1. monoclinic Ag4TeO5 (C2/c): DFT-r2SCAN unit cell volume (Z = 8) 1095 Å³, volume per atom 13.69 Å³
2. cubic PtGe (F-43m): PET-OMAD-S (machine-learned potential) unit cell volume (8 atoms) 170.0 Å³
3. rutile-type RuO2: DFT-HSE06 unit cell volume (Z = 2) 61.22 Å³, volume per atom 10.20 Å³
4. Sn7Ge15IrO44(AsO4) (P1): DFT-r2SCAN unit cell volume (Z = 1) 946.8 Å³, volume per atom 13.15 Å³